Calculated properties

Q: What does r2SCAN give for a dilute O solute in Sc₆Hf₆Ti₄C₁₁ [R3̄m]?
A: The solution energy of O on the C site is -6.97 eV, the E_sol(O_C) at the solubility limit is -0.12 eV and the volume change per O atom substituting for C is -4.9 Å^3.